r2SCAN+U gives InO10U3 (P-1, No. 2) an enthalpy of formation of -3.03 eV/atom.